crystal & symmetry & functional & result \\
\hline
YPt2Sn & P63/mmc, #194 & r2SCAN & hull distance 0.0 meV atom⁻¹; atomisation energy per atom 5.77 eV per atom; electronic density of states at the Fermi level N(E_F) 0.44 per eV per atom; γ_band 4.16 mJ/(mol K²); density 12.31 g/cc; spin-orbit-corrected formation energy per atom -1.052 eV per atom \\
MoZnAl2 & I4/mmm, #139 & PBEsol+DMFT & γ_el 0.876 mJ/(mol K²) \\
Sc2NBr2 & P-3m1, #164 & r²SCAN+rVV10 & hull distance 6 meV atom⁻¹; atomisation energy per atom 5.20 eV per atom; electronic density of states at the Fermi level N(E_F) 0.33 per eV per atom; γ_band 3.85 mJ/(mol K²); density 4.64 g/cc \\
CaRu6As4 & P-6m2, #187 & r2SCAN & hull distance 53 meV atom⁻¹; atomisation energy per atom 5.07 eV per atom; electronic density of states at the Fermi level N(E_F) 0.45 per eV per atom; γ_band 11.8 mJ/(mol K²); density 9.31 g/cc \\
Y2RhAgAl4 & Amm2, #38 & PBEsol+DMFT & γ_el 8.736 mJ/(mol K²) \\
Zn5Ga6 & C2/m, #12 & r2SCAN & hull distance 87 meV atom⁻¹; atomisation energy per atom 2.13 eV per atom; electronic density of states at the Fermi level N(E_F) 0.24 per eV per atom; γ_band 6.3 mJ/(mol K²); density 6.46 g/cc \\
RuOs2Al2Ge3 & P-4n2, #118 & r²SCAN, harmonic & first phonon band gap edge ratio from r2SCAN (upper/lower, 1 when there is no gap) 1.15; E_ZPE (r2SCAN) 39.6 meV atom⁻¹; vibrational entropy S_vib at 298 K (r2SCAN) 230.4 J/(mol K) \\
Ce4O4S3 & Pbam, #55 & r2SCAN & hull distance 0.0 meV atom⁻¹; atomisation energy per atom 6.47 eV per atom; electronic density of states at the Fermi level N(E_F) 1.19 per eV per atom; γ_band 30.7 mJ/(mol K²); density 5.99 g/cc \\